Calculated properties

CsNaAg2Se2 [P-3m1] was studied in PBEsol+D3, where its calculated E<sub>gap</sub> equals 0.2 eV.

AgFe<sub>2</sub>GaTe<sub>4</sub> [C2, no. 5] was studied in PBEsol+DMFT, where its largest paramagnetic-state d-shell local moment at long times equals 2.741 μ_B and its maximum equal-time d-shell moment equals 2.874 μ_B.

The (210) surface of GeF<sub>3</sub> [Fm-3m, no. 225] (F termination above F and Ge<sub>2</sub>F<sub>2</sub>, from the bulk band edges) was studied in r²SCAN, where its E<sub>vac</sub> − E<sub>CBM</sub> equals 4.1 eV.

Within r2SCAN with HSE06 band edges, the PdGa<sub>5</sub>/6H-SiC(000-1) metal-semiconductor junction (remark: this method failed its lab check) is found to have a Schottky barrier to the conduction band of 2.23 eV and a Schottky barrier to the valence band of 0.68 eV.